DFT results

When NaAlO2 (I-42d, no. 122) (type: NaFeO2) is calculated with the RPA on a second structure type (on r2SCAN's orbitals), the relative energy of the α-NaFeO2-type form by the RPA is 6 meV per atom and the absolute RPA energy difference from the α-NaFeO2-type form is 6 meV per atom.